First-principles data

compound & symmetry & functional & result \\
\hline
Co₃Nb₂Ni & P6₃/mmc, hexagonal & PET-OMat-S (machine-learned potential) & unit cell volume (Z = 2) 153.3 Å³ \\
zincblende SiSn & - & DFT-r2SCAN & unit cell volume 217.5 Å³; number of formula units Z 4; volume per atom 27.19 Å³ \\
Se₄SiZr & P6₃/mmc, hexagonal & r2SCAN+rVV10 & conventional cell volume 309.6 Å³; number of formula units Z 2; volume per atom 25.80 Å³ \\
Cu₃Mo₃Pt₂ & R32, rhombohedral & DFT-PBEsol & unit-cell volume (hexagonal axes, Z = 3) 341.6 Å³; volume per atom 14.23 Å³ \\